First-principles data

Calculations on holes in Ti$_{2}$La$_{2}$SiO$_{9}$ in C2/m, #12 with r2SCAN with spin–orbit coupling yield a thermoelectric power at 300 K and a carrier density of 1e+18 cm⁻³ of 693 μV K⁻¹, a thermoelectric power at 300 K and a carrier density of 1e+19 cm⁻³ of 495 μV K⁻¹, a thermoelectric power at 300 K and a carrier density of 1e+20 cm⁻³ of 297 μV K⁻¹ and a thermoelectric power at 300 K and a carrier density of 1e+21 cm⁻³ of 110 μV K⁻¹. With r2SCAN+rVV10, we obtain for the barium zirconium selenide BaZrSe$_{3}$ in Pnma, #62 an electric field gradient V$_{zz}$ at Ba of 4.90 ×10²¹ V/m², an EFG asymmetry parameter η at the Ba site of 0.52, a Ba quadrupolar coupling constant C$_{Q}$ (absolute value) of 28.0 MHz, a frequency of the uppermost Ba NQR line of 14.6 MHz, an electric field gradient V$_{zz}$ at Zr of -3.81 ×10²¹ V/m² and an EFG asymmetry parameter η at the Zr site of 0.48. Calculations on the lithium rhenium hydride Li$_{3}$ReH$_{6}$ in Cmc2$_{1}$, #36 with DFT-r2SCAN yield an electron effective mass along the b axis of 0.82 m0, an electron effective mass along [001] of 1.0 m0 and an electron effective mass m$_{e}$* along the a direction of 1.2 m0. Calculations on Al$_{3}$AgP$_{2}$Se$_{2}$ in P-4m2, #115 with DFT (LDA) yield an electron effective mass of 0.39 m0. With DFT-r2SCAN, we obtain for Ti$_{2}$O$_{9}$P$_{2}$ in P-1, #2 (at T = 300 K) a median v$_{g}$ of heat-carrying phonons along the direction of lowest κ of 1.2 km/s. Calculations on Sc$_{2}$CrRu$_{3}$ intermetallic in P6$_{3}$/mmc, #194 with DFT-r2SCAN yield a reflectivity at 450 nm of 60 %, a reflectivity at 550 nm of 62 %, a reflectivity at 633 nm of 65 % and a reflectivity at 650 nm of 65 %. With DFT-r2SCAN, we obtain for the calcium copper oxide CaCu$_{2}$O$_{2}$ in I4$_{1}$/amd, #141 a stiffness matrix element C$_{11}$ of 108 GPa, a stiffness matrix element C$_{12}$ of 50.2 GPa, a stiffness matrix element C$_{13}$ of 90.4 GPa, a stiffness matrix element C$_{33}$ of 268 GPa, a stiffness matrix element C$_{44}$ of 27.3 GPa and a stiffness matrix element C$_{66}$ of 24.9 GPa. With DFT-r2SCAN, we obtain for double perovskite Ca$_{3}$TeO$_{6}$ a frequency-pressure slope of the highest phonon mode of 5.6 cm-1/GPa, a mode Grüneisen parameter γ of the highest optical phonon of 0.98, a minimum mode Grüneisen parameter γ$_{min}$ (ω ≥ 50 cm-1) of 0.3 and a bulk modulus B of 125 GPa. Calculations on LaNi$_{2}$Zn$_{10}$ intermetallic in Fmmm, #69 with DFT-r2SCAN yield a shear modulus of 42.0 GPa, a modulus of elasticity in tension of 110 GPa, a Poisson's ratio σ of 0.31, a mass density of 7.72 g/cm3, a bulk modulus −V(∂P/∂V) of 96.6 GPa and a universal anisotropy index (5G_V/G$_{R}$ + K$_{V}$/K$_{R}$ − 6) of 0.79. With DFT-r2SCAN, we obtain for Co$_{3}$Pt$_{2}$PdNi$_{6}$ intermetallic in Pmm2, #25 a magnetic moment per atom of 0.97 Bohr magnetons per atom. With DFT-r2SCAN, we obtain for K$_{2}$SnN$_{6}$H$_{12}$ in R-3, #148 an avg. Bader charge (K) of 0.84 e, an avg. Bader charge (Sn) of 2.27 e, an avg. Bader charge (N) of -1.30 e and an avg. Bader charge (H) of 0.32 e. With DFT-HSE06, we obtain for Sr4In4AsP3 in Pm a calculated energy band gap of 0.00 eV.